Calculated properties

Formula & Space group & Theory & Remark & Result \\
\hline
KAsO3 & P212121 & HSE06+D3 & - & maximum phonon frequency ω_max at Γ (HSE06, no NAC) 980 cm^-1; relative contribution of the most intense peak to the total infrared intensity at the HSE06 level 19 %; band strength A of the most intense infrared absorption with the HSE06 hybrid functional 377 km/mol per formula unit; volume-normalised total infrared band strength at the HSE06 level 23.13 km/mol per Å³; position of the strongest IR peak (HSE06) 734 cm^-1 \\
orthorhombic InAsTe & Pnma & HSE06+D3 & relaxed again to a volume 8% smaller than its try's & maximum phonon frequency ω_max at Γ (HSE06, no NAC) 259 cm^-1 \\